Simulation summary

According to r²SCAN, In4AlN2As3 (space group R3m, rhombohedral) has a unit cell volume (hexagonal axes) of 650.9 Å³ and a number of atoms in the cell of 30.
According to r²SCAN, Ag6CrF12 (space group R-3, rhombohedral) has a unit cell volume (hexagonal axes, Z = 3) of 816.8 Å³ and a volume per atom of 14.33 Å³.